Computed values

We ran HSE06 + spin-orbit coupling on holes in SrZnO2 [Pna21] (remark: The holes are so heavy that they may hop rather than move in bands, which the calculation assumes) and found that its peak τ-scaled power factor σS²/τ at 300 K is 12 ×10¹⁰ W/(m K² s), its peak τ-scaled power factor σS²/τ at 600 K is 18 ×10¹⁰ W/(m K² s) and its peak τ-scaled power factor σS²/τ at 900 K is 18 ×10¹⁰ W/(m K² s).

We ran r²SCAN + spin-orbit coupling on SrReO4F [C2/m] and found that its r2SCAN gap with SOC is 4.02 eV.

When Ag₅InSn₂ [I4/mmm, no. 139] is calculated with DFT (r2SCAN), the second-order elastic constant C11 is 103 GPa, the second-order elastic constant C12 is 68.9 GPa, the second-order elastic constant C13 is 66.1 GPa, the second-order elastic constant C33 is 103 GPa, the second-order elastic constant C44 is 8.3 GPa and the second-order elastic constant C66 is 20.8 GPa.

When NbNi₃ [Pmmn, no. 59] is calculated with DFT (r2SCAN), the minimum Ni–Ni interatomic distance is 2.49 Å and the Nb–Ni nearest-neighbor distance is 2.54 Å.

When HgCdSe2 [R3m] is calculated with r²SCAN+rVV10 (remark: without LO-TO splitting), the top zone-centre optical mode is 185 cm-1.

When manganese(II) phosphate (011) [P2₁/c, no. 14] (terminated by half a plane of O over Mn, half a plane of O and P) is calculated with r²SCAN+U, the Mn magnetic moment (topmost sites, within atomic spheres) is 4.01 μ_B.

We ran DFT (PBEsol) on BaPtBiO₆ [P312, no. 149] (under uniaxial strain of +1% in the [112̄0] direction) and found that its volume is 16.3 Å^3/atom.

When TaFe₂Rh [P4/mmm, no. 123] is calculated with r²SCAN + spin-orbit coupling, the MAE/V is 3.78 MJ/m³, the magneto-crystalline anisotropy energy E_MCA is 0.64 meV per magnetic atom, the anisotropy field is 12 T, the magnetic hardness parameter κ is 2.66, the theoretical limit of the magnetic energy product (BH)_max is 134 kJ/m³ and the spin magnetization μ₀M is 0.82 T.

We ran DFT (r2SCAN) on Ti4Ru5Ge [P4/mmm] and found that its ħω_p is 3.36 eV, its rms band velocity at the Fermi level is 6.26 ×10⁵ m/s, its λ × ρ0 is 29.1 ×10⁻¹⁶ Ω m², its lowest plasma frequency ωp is 0.97 eV, its ħω_p (max) is 4.06 eV and its ρ0λ along the best axis is 20.1 ×10⁻¹⁶ Ω m².

When RbTlS2 [I4/mcm] is calculated with r²SCAN+rVV10, the Tl–S nearest-neighbor distance is 2.57 Å and the Rb–S nearest-neighbor distance is 3.43 Å.

We ran DFT (r2SCAN) on HfPdAs2 [P4/nmm] and found that its L* is 79, its CIELAB a* is 4, its b* (CIELAB color) is 2 and its colour coordinate C* (CIELAB) is 5.

We ran hybrid DFT (HSE06) on RaU(PO4)2 [C2/c] and found that its calculated minimum direct energy gap is 3.36 eV.

When Mg₃Cr₂F₁₂ [P2₁/c, no. 14] is calculated with DFT (r2SCAN), the bulk modulus K is 78 GPa.

When I4/mcm CoSn2(110) on Pm-3m Cu3Au(111) is calculated with r²SCAN+rVV10, the ideal work of separation is 2.20 J m⁻², the shortest film–substrate distance is 2.63 Å and the ΔΦ (CoSn₂ relative to Cu₃Au) is -0.329 eV.

We ran DFT (r2SCAN) on Mg2Ti2Pt3 [R3m] and found that its average QTAIM charge of Mg is 1.59 e, its average QTAIM charge of Ti is 1.55 e and its average QTAIM charge of Pt is -2.09 e.

We ran DFT (PBEsol) on MgNi₆P₄ [P6̄m2, no. 187] and found that its formation enthalpy is -0.61 eV/atom.